Calculated properties

Compound & Space group & Theory & Remark & Result \\
\hline
Cu6InSn & P4/mmm & DFT (PBE) & - & conventional cell volume (8 atoms) 116.2 Å³; volume per atom 14.53 Å³ \\
GdSnTaO6 & Pna2_1 & DFT (r2SCAN) & - & conventional cell volume (36 atoms) 452.5 Å³ \\
HfTiB4 & Immm & DFT (PBE) & - & conventional cell volume 111.8 Å³; number of atoms in the cell 12 \\
Nb2Ir2GaSb & I-42d & DFT (r2SCAN) & - & conventional cell volume 455.0 Å³; number of formula units Z 4 \\
Na2CdF2Cl2 & P4/mmm & rev-vdW-DF2 & - & conventional cell volume (7 atoms) 168.9 Å³; volume per atom 24.13 Å³ \\
Ti2SiAs3 & P-4m2 & DFT (r2SCAN) & - & conventional cell volume (6 atoms) 96.84 Å³ \\
B2AsSb & R3m & hybrid DFT (HSE06) & - & conventional cell volume (hexagonal axes, Z = 6) 377.3 Å³ \\
MgAlSi & P4/nmm & DFT (r2SCAN) & - & conventional cell volume (Z = 2) 106.7 Å³ \\
VMn2B4 & Immm & DFT (r2SCAN) & - & conventional cell volume (14 atoms) 114.1 Å³ \\
RhBi2 & P2_1/c & DFT (PBEsol) & - & conventional cell volume (Z = 4) 291.1 Å³ \\
La3ThZn2 & Fmm2 & DFT (r2SCAN) & - & conventional cell volume 671.8 Å³; number of atoms in the cell 24 \\
AlPt & P4/mmm & optB86b-vdW & - & conventional cell volume (Z = 1) 29.13 Å³ \\
zinc-blende SiGe & - & DFT-LDA & - & conventional cell volume 166.1 Å³; number of formula units Z 4 \\
Mg3La2 & C2/m & HISS & doubtful: the cells may differ in a second way, such as a distortion that only some of them made, so their differences needn't come from the stated change & conventional cell volume 300.3 Å³; number of formula units Z 2 \\
AgCuIn2S4 & I-42m & PET-MAD-S 1.6 (machine-learned potential) & - & conventional cell volume 364.7 Å³; number of formula units Z 2 \\
Hf2VN3 & P-3m1 & DFT (PBE) & doubtful & conventional cell volume 64.71 Å³; number of atoms in the cell 6 \\